r²SCAN gives Mg2 Pd2 Sr1 (Pnma, No. 62) a magnetic moment of 0.00 μB/formula unit.
PBEsol+SOC predicts that MgMnSi (P4/nmm) (remark: other calculations of this phase find no net moment) has a magnetic moment per formula unit of 1.88 μB.
r²SCAN predicts that Co5 Ni1 Pt4 (Cmmm, No. 65) (remark: another spin order may be lower) has a total spin moment of 12.42 μB/formula unit.
r2SCAN+rVV10 gives P1 S4 Sc1 (P-1, No. 2) a magnetic moment of 0.00 μB per formula unit.
r²SCAN gives CaTm2S4 (Pnma) (remark: 4f moments left out) a net magnetisation per formula unit of 0.00 μ_B.
r2SCAN+U gives Mo3 Na2 Ni2 O12 (Pna21, No. 33) (remark: the magnetic order is undecided) a net moment per formula unit of 0.00 μB.
GGA-PBE predicts that L10 NiFe has a total magnetic moment per formula unit of 3.24 μB.
r2SCAN+rVV10 predicts that Ag1 Br4 Np1 (P2/m, No. 10) has a net moment per formula unit of 4.00 μB.